DFT results

RbKNaCuF6 [F-43m] by vdW-DF2 → conventional cell volume 605.9 Å³, number of formula units Z 4, volume per atom 15.15 Å³
trigonal As2Ga2InP [No. 156] by DFT (PBEsol) → volume of the conventional unit cell (6 atoms) 141.5 Å³